Calculated properties

When Mo migration by the interstitial mechanism in Ge (Fd-3m) (diamond-cubic, charge +1, unpaired electrons: 1) is calculated with HSE06 hybrid DFT (remark: The search reached its limit of time before it had tried every likely hop, so a lower path is likelier than usual; The program warned of excitonic_instability at the lowest form or on the highest hop, so an electronic state may not be the lowest; If the spin changes on the way, to 3 unpaired electrons, the barrier in r2SCAN could be as low as 0.68 eV; If the spin changes on the way, to 5 unpaired electrons, the barrier in r2SCAN in the smaller cell could be as low as 0.83 eV), the migration barrier for 3D percolation is 1.11 eV.

When Cd2CoBr6 (P-31m) is calculated with HSE06 hybrid DFT, the max abs(m) in Co atomic spheres is 2.69 μ_B.

When Y₂PtAs₂ (Ibam, no. 72) is calculated with r2SCAN meta-GGA, the shear modulus is 40 GPa and the elastic modulus is 106 GPa.

We ran r2SCAN meta-GGA on Ti2Fe2Ir2SnAl (P-4m2) and found that its net spin moment is 0.13 μB per atom.

We ran r2SCAN+rVV10 on P21/m Ta2Se3(10-1) on F-43m CdSe(110) and found that its shortest interatomic distance across the interface is 3.12 Å and its dipole potential step across the interface is -0.14 eV.

When InAlO3 (C2/m) is calculated with HSE06+D3(BJ), the calculated E_g^dir is 3.818 eV, the hole effective mass m_h* harmonically averaged over directions is 2.340 m_0, the G_Hill is 53.66 GPa, the Hill Young's modulus E_H is 144.2 GPa and the Poisson's ratio (Hill) is 0.344.

We ran r2SCAN+rVV10 on RbKBi₂S₄ (C2, no. 5) and found that its electron effective mass in a direction tilted 12 degrees from the a axis is 0.30 m_0, its m_e*[010] is 0.40 m_0 and its electron effective mass along a direction 12° from the reciprocal axis c* is 3.2 m_0.

We ran r2SCAN+rVV10 on the Ru(101̄1)–1L GaTe interface and found that its work of adhesion W_adh for rigid separation is 1.405 J m-2, its interlayer distance is 2.302 Å, its contact work function is 5.093 eV and its vacuum level shift on adding the 2D layer is -0.814 eV.

We ran r2SCAN+rVV10 on SrZn₃As₃ (P6₃/m, no. 176) and found that its Zn 3d PDOS per atom integrated over occupied states is 10, its occupied Zn 3d band centre relative to E_F is -7.00 eV, its As 4s PDOS per atom integrated over occupied states is 1.8, its occupied As 4s band centre relative to E_F is -10.61 eV, its As 4p PDOS per atom integrated over occupied states is 4.6 and its occupied As 4p band centre relative to E_F is -2.30 eV.

When Mg₅Au₃ (I4/mcm, no. 140) is calculated with r2SCAN meta-GGA (remark: metallic, and in good metals electrons carry most of the heat), the Pugh ratio (K/G) is 2.35, the P-wave velocity V_P is 3.89 km/s, the transverse wave speed c_T is 2.02 km/s, the average speed of sound is 2.27 km/s, the Θ_D is 254 K and the theoretical minimum κ_L is 0.63 W m⁻¹ K⁻¹.

We ran DFT (PBEsol) on Ba₂Ca₂Zn₂BiAs₃ (Cm, no. 8) and found that its volume is 27.5 Å³ per atom.

When Fe₂Pt (C2/m, no. 12) is calculated with r2SCAN meta-GGA, the volume is 13.2 Å³ per atom.

We ran r2SCAN meta-GGA on scheelite-type SmVO₄ and found that its mean atoms-in-molecules (AIM) basin volume for Sm is 14.7 Å³, its mean atoms-in-molecules (AIM) basin volume for V is 7.0 Å³ and its mean atoms-in-molecules (AIM) basin volume for O is 13.2 Å³.

We ran DFT (PBEsol) on GaAl3Sb4 (P-4m2) and found that its lowest ω_opt(Γ) (< 0 if imaginary) is 51.29 cm-1, its orientation-averaged phonon thermal conductivity at 300 K is 31.99 W m⁻¹ K⁻¹, its phonon thermal conductivity κ_ph in the plane normal to c at 300 K is 32.40 W m⁻¹ K⁻¹, its c-axis component of the lattice thermal conductivity tensor at 300 K is 31.17 W m⁻¹ K⁻¹ and its lattice thermal conductivity (κ_xx + κ_yy + κ_zz)/3 at 300 K with one isotope per element is 32.54 W m⁻¹ K⁻¹.

When ZrWSi (Pnma, no. 62) is calculated with r2SCAN meta-GGA, the compression modulus is 200 GPa.

When CaGa2Sb2 (R-3m) is calculated with r2SCAN+rVV10 (remark: metallic, and in good metals electrons carry most of the heat), the Pugh ratio (K/G) is 1.62, the P-wave velocity V_P is 4.24 km/s, the transverse wave speed c_T is 2.47 km/s, the average speed of sound is 2.74 km/s, the Θ_D is 270 K and the theoretical minimum κ_L is 0.56 W m⁻¹ K⁻¹.

We ran r2SCAN meta-GGA on Zr2Ni on O-terminated diamond(110) and found that its specific interface energy γ_i is -4.80 J m-2.

When p-type conduction in SrSnSe₂ (Cm, no. 8) is calculated with r2SCAN + spin-orbit coupling (remark: The undoped crystal's own electrons and holes change the coefficient by 10 μV/K or more up to 10¹⁸ per cm³ at 600 K and up to 10¹⁹ at 900 K, and the second set's often at heavier doping and lower temperature too. Those values hang on the gap, and on giving electrons and holes the same relaxation time. r2SCAN usually makes a gap too narrow. HSE06 gives these bands a gap of 0.62 eV), the Seebeck coefficient at 300 K and a carrier concentration of 1e+18 cm⁻³ is 326 uV/K, the Seebeck coefficient at 300 K and a carrier concentration of 1e+19 cm⁻³ is 140 uV/K and the Seebeck coefficient at 300 K and a carrier concentration of 1e+20 cm⁻³ is 49 uV/K.

When SnSe₂ (P2₁/c, no. 14) is calculated with r2SCAN+rVV10 (remark: doubtful: it includes the strain energy of another functional's geometry), the formation energy from the elements is -0.36 eV atom⁻¹. Measurements on SnSe2 (P-3m1) find a formation enthalpy of -124.7 kJ/mol (298 K).

We ran r2SCAN meta-GGA on Sc₄PtAu₂Zn (R3̄m, no. 166) (remark: metallic, and in good metals electrons carry most of the heat) and found that its Pugh ratio (K/G) is 2.68, its P-wave velocity V_P is 4.26 km/s, its transverse wave speed c_T is 2.13 km/s, its average speed of sound is 2.39 km/s, its Θ_D is 267 K and its theoretical minimum κ_L is 0.67 W m⁻¹ K⁻¹.

When Th₂ScB₆C₃ (P6/mmm, no. 191) is calculated with r2SCAN meta-GGA, the unscreened plasma frequency is 4.32 eV, the v_F,rms is 5.94 ×10⁵ m/s, the ρ_0 × λ is 16.5 ×10⁻¹⁶ Ω m², the plasma frequency along the direction where it is lowest is 4.27 eV, the largest principal plasma frequency is 4.42 eV and the ρ_0λ along the best axis is 16.2 ×10⁻¹⁶ Ω m².

We ran r2SCAN+U on CaNiO₃ (I4/mcm, no. 140) and found that its average partial charge on calcium by Bader partitioning is 1.61 e, its average partial charge on nickel by Bader partitioning is 1.49 e and its average partial charge on oxygen by Bader partitioning is -1.03 e.

When Ag2HgSnS2Se2 (Fmm2) (-2.4% biaxial strain in the (001) plane) is calculated with PET-OMAD-S (machine-learned potential), the volume is 25.2 Å³ per atom.

When RbTlMn2Br8 (P-3) is calculated with r2SCAN+U+rVV10 shifted to the HSE06 gap, the n(E ⊥ c) at 589 nm is 2.19 and the refractive index at 589 nm for light polarized along c is 2.75.